{"formula": "Ga4PAsSb2", "sg": "Pmm2", "xc": "SevenNet-0 (machine-learned potential)", "cell volume [Å³]": 206.1, "number of formula units Z": 1}
{"formula": "IrPd", "sg": "P4/mmm", "xc": "r²SCAN+rVV10", "cell volume [Å³]": 28.63, "number of atoms in the cell": 2}